* ordered In0.125Al0.875N (P3m1, trigonal): SCAN volume of the conventional unit cell (16 atoms) 175.1 Å³
* Sn4Ir4Ba3 (I-43m, cubic): r²SCAN volume of the conventional unit cell (22 atoms) 560.8 Å³
* cassiterite (stannic oxide): PBE volume of the conventional unit cell 75.52 Å³, number of atoms in the cell 6
* Y2Bi3SbO8Br2 (I4mm): PBEsol volume of the conventional unit cell 534.2 Å³, number of atoms in the cell 32, volume per atom 16.69 Å³